Calculated properties

| Crystal | Space group | Theory | Volume per atom [A^3/atom] |
|---|---|---|---|
| ScZr2S4 | P2/m | DFT-r2SCAN | 20 |